orthorhombic Ba3 Bi4 In4(011) surface [Immm, no. 71] / RPBE (remark: on (011), C nearest to Ba, O to Ba and Bi) / RPBE dissociative adsorption energy of CO2 (adjacent fragments): 1.06 eV